Calculated properties

r²SCAN-L gives enargite-type copper thiophosphate a volume of the unit cell of 277.4 Å³ and a number of atoms in the cell of 16.
r²SCAN+rVV10 predicts that thallium bismuth sulfide (TlBiS₂) in R3m, rhombohedral has a volume of the unit cell (hexagonal axes, 12 atoms) of 323.5 Å³.
PET-OMAD-S (machine-learned potential) predicts that Al₅GaN₆ in C2/m, monoclinic has a volume of the unit cell of 203.6 Å³, a number of atoms in the cell of 24 and a volume per atom of 8.483 Å³.
GGA-PBEsol predicts that Ag₃Al₂GaSe₆ in P31m, trigonal has a volume of the unit cell of 252.3 Å³ and a number of formula units Z of 1.
MACE-MPA-0+D3(BJ) (machine-learned potential) gives RuIn3 in P42/mnm a volume of the unit cell of 352.9 Å³ and a number of formula units Z of 4.
r²SCAN+rVV10 gives Cd₂ZnTe₃ in Immm, orthorhombic a volume of the unit cell of 313.6 Å³ and a number of formula units Z of 2.
HSE gives Mg₂Cd₂S₃Se in P4/mmm, tetragonal a volume of the unit cell of 158.1 Å³, a number of atoms in the cell of 8 and a volume per atom of 19.76 Å³.
BLYP predicts that AuAlC2O6 in R-3 has a volume of the unit cell (hexagonal axes) of 342.1 Å³ and a number of atoms in the cell of 30.